Computed values

Formula & Space group & Method & L* & CIELAB a* & CIELAB yellow-blue coordinate b* & Chroma in the CIE L*a*b* colour space \\
\hline
La2Ir3Pd2B4 & Fmmm & r²SCAN & 72 & 1 & 7 & 7 \\